- monoclinic Sr2P2S6 (P21/c), N(S), Wyckoff position 4e at (0.09, 0.2, 0.94): r2SCAN with HSE06 band edges (0/+) charge transition level above the VBM 0.65 eV, (0/+) charge transition level below the CBM 3.62 eV, (-/0) charge transition level above the VBM 1.27 eV, (-/0) charge transition level below the CBM 3.00 eV
- antiperovskite Mg3BiN, Te(Bi): r2SCAN with HSE06 band edges (0/+) charge transition level above the VBM 1.26 eV, (0/+) charge transition level below the CBM 0.00 eV